With r²SCAN, we obtain for CoIrRh$_{2}$S$_{6}$ in R-3, No. 148 a magnetic moment per formula unit of 0.00 μB.

Calculations on AlCsIn$_{4}$Te$_{8}$ in C2/m, No. 12 with r2SCAN+rVV10 yield a magnetic moment per formula unit of 0.00 μB.

Calculations on NbO$_{8}$Ti$_{3}$ in C2/m, No. 12 with r2SCAN+U yield a magnetic moment per formula unit of 0.00 μB.

With r²SCAN, we obtain for Cu2Cd3Ni2O8 in C2/m a magnetic moment per formula unit of 0.00 μB.

Calculations on HfTaRe in P4/nmm with r²SCAN (remark: the magnetic order is undecided) yield a magnetic moment per formula unit of 0.00 μB.

Calculations on Li$_{4}$Sn in R-3m, No. 166 with r²SCAN yield a magnetic moment per formula unit of 0.26 μB.

With r²SCAN, we obtain for B$_{4}$CrTh in Pbam, No. 55 a magnetic moment per formula unit of 0.00 μB.

Calculations on NaSCN in Pnma with r²SCAN yield a magnetic moment per formula unit of 0.00 μB.

Calculations on Sr2Fe2OS2Cl2 in I4/mmm with r²SCAN (remark: another spin order may be lower) yield a magnetic moment per formula unit of 8.00 μB.

Calculations on Y2Te in Pnma with r2SCAN+rVV10 yield a magnetic moment per formula unit of 0.52 μB.

With r2SCAN+rVV10, we obtain for As$_{2}$CaRh in Cmcm, No. 63 a magnetic moment per formula unit of 0.00 μB.

Calculations on layered LiCrO2 in R-3m with r2SCAN+U yield a magnetic moment per formula unit of 0.00 μB.